{"formula": "Pd2Au2Ag3", "sg": "C2/m", "xc": "EAM (force field)", "cell volume (14 atoms) [Å³]": 226.1}